At the r2SCAN level, tetragonal RhNbO4 (I41md) shows a conventional cell volume of 269.4 Å³ and a number of formula units Z of 4.
According to r2SCAN, rhombohedral Zn2Al2O5 (R3m) has a conventional cell volume (hexagonal axes, 27 atoms) of 274.6 Å³.